KSmTe2 (potassium samarium telluride) in No. 166; r²SCAN+rVV10; unit cell volume (hexagonal axes) 432.4 Å³; number of formula units Z 3